Computed values

Zn4TeSe3 (space group #121) / r2SCAN+rVV10 / unit cell volume 380.5 Å³ / number of formula units Z 2
B4N3P (space group #6) / r²SCAN / unit cell volume 58.59 Å³ / number of formula units Z 1 / volume per atom 7.323 Å³
SiGeO4 (space group #65) / GGA-PBEsol / unit cell volume 103.5 Å³ / number of atoms in the cell 12
Zr7VNi8As8 (space group Pm) / r²SCAN / unit cell volume (24 atoms) 362.6 Å³
InGa5As2PSb3 (space group #8) / WC / unit cell volume 635.1 Å³ / number of formula units Z 2
Na2ZnSn2S6 (space group #43) / RPBE / unit cell volume (88 atoms) 2500 Å³
Li3ClBr2 (space group #44) / PET-OMAD-S (machine-learned potential) / unit cell volume 274.9 Å³ / number of atoms in the cell 12
MnCo2Bi (space group #71) / HSE12s (remark: doubtful: this method may have relaxed the cell to another structure than the given one) / unit cell volume (Z = 2) 146.2 Å³